DFT results

[r²SCAN] IrSn3Ge [C2/m]: average net Bader charge per Ir atom = -1.31 e, average net Bader charge per Sn atom = 0.38 e, average net Bader charge per Ge atom = 0.18 e
[r²SCAN] Na3CeSc2S6 [C2/m, monoclinic]: average net Bader charge per Na atom = 0.86 e, average net Bader charge per Ce atom = 1.86 e, average net Bader charge per Sc atom = 1.90 e, average net Bader charge per S atom = -1.37 e
[r²SCAN] MnAl10 [Fd-3m, cubic]: average net Bader charge per Mn atom = -2.29 e, average net Bader charge per Al atom = 0.23 e
[r2SCAN+rVV10] ZrTe5 [Cmcm, orthorhombic]: average net Bader charge per Zr atom = 1.69 e, average net Bader charge per Te atom = -0.34 e
[r2SCAN+U+rVV10] CsCdCo2Cl8 [P-1, triclinic]: average net Bader charge per Cs atom = 0.88 e, average net Bader charge per Cd atom = 1.25 e, average net Bader charge per Co atom = 1.30 e, average net Bader charge per Cl atom = -0.59 e
[r²SCAN] TiMo2Ge6 [C222]: average net Bader charge per Ti atom = 1.29 e, average net Bader charge per Mo atom = 0.40 e, average net Bader charge per Ge atom = -0.35 e
[r²SCAN] CuCo4AlSe8 [F-43m, cubic]: average net Bader charge per Cu atom = 0.44 e, average net Bader charge per Co atom = 0.63 e, average net Bader charge per Al atom = 2.18 e, average net Bader charge per Se atom = -0.64 e
[r2SCAN+rVV10] BaAg2SiTe2Se2 [C2, monoclinic]: average net Bader charge per Ag atom = 0.21 e, average net Bader charge per Ba atom = 1.46 e, average net Bader charge per Si atom = 1.62 e, average net Bader charge per Te atom = -0.65 e, average net Bader charge per Se atom = -1.10 e
[r²SCAN] BaSrGe [Pnma, orthorhombic]: average net Bader charge per Ba atom = 1.12 e, average net Bader charge per Sr atom = 1.25 e, average net Bader charge per Ge atom = -2.37 e
[r2SCAN+U] Sr5Cr5O14 [R-3m]: average net Bader charge per Sr atom = 1.62 e, average net Bader charge per Cr atom = 1.92 e, average net Bader charge per O atom = -1.27 e
[r²SCAN] CaYZnIn [F-43m, cubic]: average net Bader charge per Ca atom = 1.31 e, average net Bader charge per Y atom = 1.46 e, average net Bader charge per Zn atom = -1.07 e, average net Bader charge per In atom = -1.70 e
[r²SCAN] LiSbF6 [R-3]: average net Bader charge per Li atom = 0.93 e, average net Bader charge per Sb atom = 3.43 e, average net Bader charge per F atom = -0.73 e